r²SCAN predicts that orthorhombic ScZr2N2 (scandium zirconium nitride) (Immm) has an interband ε2 (0.5 eV) of 30, an interband ε2 (0.75 eV) of 25, an interband ε2 (1 eV) of 19, an interband ε2 (1.25 eV) of 17, an interband ε2 (1.5 eV) of 15 and an interband ε2 (2 eV) of 9.7.